BaPt3Ga2 [#191] by r²SCAN -> plasma energy ħω_p 5.31 eV, rms Fermi velocity ⟨v_F²⟩^(1/2) 8.77 ×10⁵ m/s, ρ·λ 16.9 ×10⁻¹⁶ Ω m², lowest plasma frequency ωp 3.15 eV, maximum plasma energy ħω_p 8.04 eV, ρ0λ along the best axis 8.22 ×10⁻¹⁶ Ω m²
Rb2LaThS4 [P2/m] by r2SCAN+rVV10 -> density of states at the Fermi level 0.53 per eV per atom
Ca2AlGeP [#11] by PBEsol -> lowest optical phonon frequency at Γ (imaginary shown as negative) 71.95 cm⁻¹
ε-dititanium nitride [#136], -1.5% axial strain in the [110] direction by r²SCAN -> lowest optical phonon frequency at Γ (imaginary shown as negative) 78.89 cm⁻¹
Ca3Co4P4 (211) surface [#217], Ca (out of CaCoP) termination above P and, on the other side, CoP (out of CaCoP) termination above 2 Co by r²SCAN -> average surface energy 1.36 J/m², isotropic part of the mean tensile surface stress 1.0 N/m
Li8IrO6 [#148] by PBEsol+U -> optical dielectric constant 4.71, ε_ion 7.19, optical index n 2.17, refractive index anisotropy (Δn) 0.088, sub-gap reflectivity R 0.136, electronic dipole polarizability 16.5 Å³ per formula unit
magnesium germanium arsenide [#122] by r2SCAN with spin–orbit coupling -> intrinsic Seebeck coefficient at 600 K -537 μV K⁻¹, intrinsic Seebeck coefficient at 900 K -278 μV K⁻¹
In15WSe16S8 [#8] by r2SCAN+rVV10 -> volume per atom 31.8 A^3/atom
GaSb6P2As5 [#160] by SCAN+rVV10 (remark: doubtful: it includes the strain energy of another functional's geometry) -> E_f 0.21 eV/atom
double perovskite LiBa2ReO6 [#225] by r²SCAN -> E_f -2.60 eV/atom
Cu4Zn2Sn2Se7S [#1], under an applied pressure of 1.5 GPa by r²SCAN -> lattice parameter a 6.551 Å, unit cell dimension b 6.864 Å, lattice parameter c 7.894 Å, density ρ 5.647 g/cm^3, mean nearest-neighbour (NN) spacing 2.376 Å, minimum first-shell coordination distance d_min of Zn 2.352 Å
Rb2Mg3NpF12 [R-3m] by r²SCAN -> energy above the hull (EAH) 54 meV atom⁻¹, crystal binding energy relative to isolated atoms 4.87 eV/atom, density ρ 4.55 g/cm^3, E_form (SOC) -3.674 eV/atom
BaHgO2 [#182] by HSE06 -> computed E_gap 3.80 eV
CaY2ZrN4 [#10] by r²SCAN -> K/G 1.32, P-wave velocity VP 8.01 km s⁻¹, transverse sound velocity 4.91 km s⁻¹, mean acoustic wave velocity 5.42 km s⁻¹, Debye temperature 671 K, κL,min 1.7 W/mK
yttrium orthovanadate [#141], iridium-on-yttrium substitution, substitution level 1/6 by PBEsol (remark: doubtful: a label or description may not fit the structure that was computed) -> average distance from the impurity site to the 8 nearest atoms 2.240 Å
thallium cadmium chloride [#62] by r2SCAN+rVV10 -> me* 0.69 m₀
Ag6Mo10O33 [#2], silver self-interstitial by DD-RSH-CAM (remark: further charges may be stable) -> transition level ε(+1/0) measured from the VBM 3.29 eV, transition level ε(+1/0) measured down from the CBM 0.96 eV
HfNbMn2 [#123] by r²SCAN -> TN 1290 K, TMF 1460 K, magnon bandwidth 277 meV, spin-wave velocity along the fastest direction 72 km s⁻¹
Na (111) on top of InGa3N4 (010) [wurtzite (11-20)] by r2SCAN+rVV10 with HSE06 band edges (remark: this method failed a lab check: a barrier's change between two metals on one substrate) -> Schottky barrier Φn 0.174 eV, Schottky barrier Φp 2.01 eV
SrBi2O4 [#166], 2D slab, 2-layer stack by MS0 -> CBM depth below vacuum 1.94 eV
Ti2Zr2N3 [C2/m] by MACE-MPA-0 (machine-learned potential) (remark: without LO-TO splitting) -> highest Γ-point phonon frequency 505 cm⁻¹
Ca2VWO6 [C2/m] by r2SCAN+U -> minimum W–O interatomic distance 1.93 Å, minimum V–O interatomic distance 2.05 Å, minimum Ca–O interatomic distance 2.32 Å
Sr15SnW8O40 [#1], carriers: both by HSE06 with spin-orbit coupling where it matters, averaged at 300 K, over all directions -> HSE06 mean hole effective mass mh* 32.53 m₀
V2C (010) on top of BP (110) by r2SCAN+rVV10 with HSE06 band edges (remark: this method failed a lab check: a barrier's change between two metals on one substrate) -> Schottky barrier Φn 1.52 eV, Schottky barrier Φp 0.427 eV
Y4SiSbTe2 [#10] by r2SCAN+rVV10 -> unscreened free-electron (Drude) plasma energy 3.45 eV, minimum unscreened plasma energy over polarizations 3.29 eV, energy of the lowest-lying plasmon 0.93 eV, above-plasmon transparency window width 0.18 eV, solar absorptance of an opaque sample 62 %, luminous transmittance of a 10 nm thick film 40 %
LiBiF4 [#88], sulfur-on-fluorine substitution, substitution level 1/16 by DD-r2SCANH (remark: doubtful) -> computed width of the largest electronic gap close to EF 4.134 eV
TlPa2Cl8 [#2] by r2SCAN+rVV10 -> mean Bader effective charge QB of Tl 0.81 e, mean Bader effective charge QB of Pa 2.39 e, mean Bader effective charge QB of Cl -0.70 e
UGeSe [I4/mmm], +1.5% uniaxial strain along [001] by HSE06 -> net spin moment 0.71 μB/atom
Y4Ni2ZnGa [R-3m] by r²SCAN -> volume per atom 21.0 A^3/atom
Sr3AgAl4 [Pmmn] by r²SCAN -> second-order elastic constant C44 1.0 GPa, second-order elastic constant C55 25.5 GPa, second-order elastic constant C66 19.7 GPa
ScHgZnAl [#216] by r²SCAN -> E_f -0.24 eV/atom
BaTm2Te4 [#62], neutral tellurium vacancy defect, Te-rich limit by r2SCAN+rVV10 -> E_f 3.97 eV